Calculated properties

We ran r2SCAN on CaGa$_2$As$_2$ (R$\bar{3}$m) and found that its normalized first moment of the occupied As 4p projected density of states about the VBM is -3.72 eV.

When Cs$_2$Ni$_2$PaS$_4$ (C2/m) is calculated with r2SCAN, the normalized first moment of the occupied Pa 5f projected density of states about the VBM is -1.76 eV, the 3p-projected electron count per S site in the occupied bands is 4.7 and the normalized first moment of the occupied S 3p projected density of states about the VBM is -4.08 eV.

We ran r²SCAN+rVV10 on Na2BaCeCl8 (P2/m) and found that its normalized first moment of the occupied Cl 3p projected density of states about the VBM is -1.83 eV.

When Cs$_2$Ga$_2$TeS$_3$ (Cm) is calculated with r²SCAN+rVV10, the normalized first moment of the occupied Te 5s projected density of states about the VBM is -9.75 eV, the 5p-projected electron count per Te site in the occupied bands is 4.6, the normalized first moment of the occupied Te 5p projected density of states about the VBM is -1.12 eV, the 3p-projected electron count per S site in the occupied bands is 4.8 and the normalized first moment of the occupied S 3p projected density of states about the VBM is -1.99 eV.

When RbIn$_5$I$_6$ (C2/m) is calculated with r²SCAN+rVV10, the normalized first moment of the occupied I 5p projected density of states about the VBM is -2.56 eV.

When MnGa$_2$Br$_6$Cl$_2$ (C2/m) is calculated with r²SCAN+U+rVV10, the normalized first moment of the occupied Br 4p projected density of states about the VBM is -1.62 eV, the 3p-projected electron count per Cl site in the occupied bands is 5.5 and the normalized first moment of the occupied Cl 3p projected density of states about the VBM is -2.45 eV.

We ran r²SCAN+rVV10 on KCrP2Se7 (C2) and found that its normalized first moment of the occupied Se 4p projected density of states about the VBM is -2.44 eV.

We ran r²SCAN+rVV10 on RbKHfS$_3$ (C2/c) and found that its normalized first moment of the occupied S 3p projected density of states about the VBM is -1.66 eV.

When Ce3FeInS7 (P63) is calculated with r2SCAN, the normalized first moment of the occupied In 5s projected density of states about the VBM is -7.54 eV, the 5p-projected electron count per In site in the occupied bands is 1.5, the 3p-projected electron count per S site in the occupied bands is 4.7 and the normalized first moment of the occupied S 3p projected density of states about the VBM is -3.28 eV.

We ran r²SCAN+rVV10 on HgAlTeI (P3m1) and found that its normalized first moment of the occupied Te 5p projected density of states about the VBM is -2.53 eV, its 5p-projected electron count per I site in the occupied bands is 5.3 and its normalized first moment of the occupied I 5p projected density of states about the VBM is -1.66 eV.

When LaZnInSe3 (P21/m) is calculated with r²SCAN+rVV10, the normalized first moment of the occupied In 5s projected density of states about the VBM is -2.91 eV, the 5p-projected electron count per In site in the occupied bands is 1.1, the 4p-projected electron count per Se site in the occupied bands is 4.8 and the normalized first moment of the occupied Se 4p projected density of states about the VBM is -2.37 eV.

When K$_2$AgPSe$_4$ (Fddd) is calculated with r²SCAN+rVV10, the normalized first moment of the occupied Se 4p projected density of states about the VBM is -2.25 eV.

We ran r²SCAN+rVV10 on Cs2Hg2ThI6 (C2/m) and found that its normalized first moment of the occupied Th 5f projected density of states about the VBM is -1.44 eV, its 5p-projected electron count per I site in the occupied bands is 5.4 and its normalized first moment of the occupied I 5p projected density of states about the VBM is -1.85 eV.

We ran r²SCAN+U+rVV10 on KTlCo$_2$Cl$_6$ (C2/c) and found that its normalized first moment of the occupied Co 3d projected density of states about the VBM is -3.09 eV, its 3p-projected electron count per Cl site in the occupied bands is 5.6 and its normalized first moment of the occupied Cl 3p projected density of states about the VBM is -1.96 eV.

When KNaTeBr6 (P312) is calculated with r²SCAN+rVV10, the normalized first moment of the occupied Br 4p projected density of states about the VBM is -1.28 eV.

We ran r²SCAN+U on CsCaNpCl$_6$ (P$\bar{3}$1c) and found that its normalized first moment of the occupied Cl 3p projected density of states about the VBM is -3.01 eV.